DFT results

DFT-LDA run on Pb₂NbO₄ (space group I4/mmm, tetragonal) finished: conventional cell volume (Z = 2) = 204.3 Å³
GFN1-xTB (tight binding) run on ZrSe3 (space group P21/m) (remark: doubtful: it relaxed to a cell whose proportions differ from the given one's by over 8%) finished: unit-cell volume (8 atoms) = 175.7 Å³, volume per atom = 21.97 Å³
r²SCAN run on CuCd2GaS4 (space group Pmn21) finished: cell volume V (16 atoms) = 349.6 Å³
HSE06+D3(BJ) run on CuSiO₃ (copper(II) metasilicate) (space group Pmma, orthorhombic) (remark: not the ground state) finished: volume of the unit cell (10 atoms) = 112.1 Å³